Computed values

OFR2 predicts that TiCu2Ni3 [Imm2] has a cell volume V (Z = 2) of 140.3 Å³. SevenNet-0 (machine-learned potential) gives Cd2AlGa3S8 [C2, No. 5] a cell volume V of 660.5 Å³ and a number of formula units Z of 2. r2SCAN+rVV10 gives CdBeSSe [P3m1, No. 156] a cell volume V of 250.5 Å³ and a number of formula units Z of 3. r2SCAN predicts that Ca2TeSO8 [P-4m2] has a cell volume V (12 atoms) of 347.8 Å³. HSE12+SOC gives ordered SrAuP0.5As0.5 [P-6m2, No. 187] a cell volume V (6 atoms) of 142.7 Å³. HSE06 gives MgCd2O3 [Cmcm, No. 63] a cell volume V of 333.8 Å³, a number of formula units Z of 4 and a volume per atom of 13.91 Å³. r2SCAN predicts that Sc7TaB16 [P6/mmm] has a cell volume V (Z = 1) of 236.4 Å³. PBE0 gives BaPb2F6 [Pnma] a cell volume V (36 atoms) of 614.9 Å³.